* I-42d CuAlSe2(110) on Fd-3m Ge(110): r²SCAN+rVV10 with HSE06 band edges valence offset (film less substrate) -1.34 eV, conduction offset (film less substrate) 0.296 eV
* SnAu$_3$Pd$_{12}$ (P4/mmm, No. 123): r2SCAN plasma frequency 4.66 eV, rms Fermi velocity 3.65 ×10⁵ m/s, resistivity times mean free path 10.4 ×10⁻¹⁶ Ω m², lowest plasma frequency 4.33 eV, highest plasma frequency 4.81 eV, resistivity times mean free path along best axis 9.76 ×10⁻¹⁶ Ω m²
* Cu$_4$TiSc (P4/mmm, No. 123), (110) slab, outermost layer Cu4TiSc, subsurface Cu4TiSc: r2SCAN surface energy 1.60 J/m2
* Sn$_3$Ca$_5$Sr$_2$N$_2$ (Cmmm, No. 65): r2SCAN interband ε2 (0.5 eV) 9.8, interband ε2 (0.75 eV) 3.5, interband ε2 (1 eV) 4.5, interband ε2 (1.25 eV) 8.4, interband ε2 (1.5 eV) 11, interband ε2 (2 eV) 14